Computed values

r²SCAN run on tetragonal Fe4 Ga2 Ta1 V1 (space group I4/mmm) finished: unit cell volume = 193.2 Å³, number of atoms in the cell = 16, volume per atom = 12.08 Å³
r2SCAN+rVV10 run on tetragonal manganese diantimonide (MnSb2) (space group I4/mcm) finished: unit cell volume = 257.1 Å³, number of formula units Z = 4
MACE-MPA-0 (machine-learned potential) run on cristobalite-type boron phosphate (space group I-4) finished: conventional cell volume = 132.8 Å³, number of atoms in the cell = 12
GGA-PBEsol run on Mn14FeCo (space group P4/mmm) finished: unit-cell volume = 164.3 Å³, number of formula units Z = 1
r2SCAN+rVV10 run on cubic CaHfF6 finished: unit cell volume = 610.2 Å³, number of formula units Z = 4, volume per atom = 19.07 Å³
r²SCAN run on monoclinic Ag2 Al3 Au7 O6 (space group C2/m) finished: unit cell volume (36 atoms) = 475.9 Å³
GGA-PBEsol run on monoclinic ordered CoGe0.5Si0.5 (space group P21) finished: conventional cell volume (8 atoms) = 89.85 Å³, volume per atom = 11.23 Å³
rVV10 run on NbSnS4 (space group P2/m) finished: unit cell volume (Z = 1) = 134.9 Å³
HSEsol run on La2GaAlO6 (space group R-3) finished: volume of the unit cell (hexagonal axes) = 330.6 Å³, number of formula units Z = 3
HSE run on Pt4Cd3Al (space group I4/mmm) finished: volume of the conventional unit cell (Z = 2) = 261.9 Å³
r2SCAN+rVV10 run on SnIr2TeSe2 (space group P21) finished: unit-cell volume = 243.8 Å³, number of atoms in the cell = 12, volume per atom = 20.32 Å³
r²SCAN run on rhombohedral cadmium hexacyanoosmate(II) (Cd2Os(CN)6) (space group R-3) finished: unit cell volume (hexagonal axes) = 838.8 Å³, number of atoms in the cell = 45
GGA-PBEsol run on tetragonal Mg8 S3 Se5 (space group I4/mmm) finished: unit cell volume = 612.8 Å³, number of formula units Z = 2
vdW-DF-cx run on hexagonal Ga3 Ge2 O10 Pr3 S3 (space group P-62c) finished: conventional cell volume (Z = 2) = 647.2 Å³
SevenNet-0 (machine-learned potential) run on monoclinic ordered ZnS0.75Se0.25 (space group Cm) finished: cell volume (16 atoms) = 336.8 Å³, volume per atom = 21.05 Å³
MS-B86bl run on rhombohedral Ba1 Cu2 Ga1 (space group R-3m) finished: cell volume (hexagonal axes, 12 atoms) = 271.6 Å³, volume per atom = 22.63 Å³
PET-OMAD-S (machine-learned potential) run on tetragonal Si1 Ti1 Zr1 (space group I4/mmm) finished: cell volume = 206.0 Å³, number of atoms in the cell = 12
r2SCANh run on monoclinic Cl1 O8 Pb2 Se2 V1 (space group P21) finished: volume of the conventional unit cell (Z = 2) = 443.0 Å³
HSE run on monoclinic Al2 In1 (space group C2/m) finished: cell volume V = 121.2 Å³, number of atoms in the cell = 6
r2SCAN+D3(BJ) run on Hf2VSSe5 (space group P3m1) finished: volume of the conventional unit cell = 207.5 Å³, number of formula units Z = 1
SevenNet-l3i5 (machine-learned potential) run on trigonal Bi2 Cd1 Mg2 (space group P-3m1) finished: volume of the unit cell = 151.3 Å³, number of atoms in the cell = 5
r²SCAN run on triclinic Na2 O7 Se2 (space group P-1) finished: conventional cell volume (22 atoms) = 308.0 Å³, volume per atom = 14.00 Å³
r²SCAN run on tetragonal W1 Zr8 (space group I4/mmm) finished: unit-cell volume (Z = 2) = 399.7 Å³
TPSS run on orthorhombic Mn1 Ni1 Pd1 Pt1 (space group Pmmm) finished: cell volume V = 54.23 Å³, number of formula units Z = 1, volume per atom = 13.56 Å³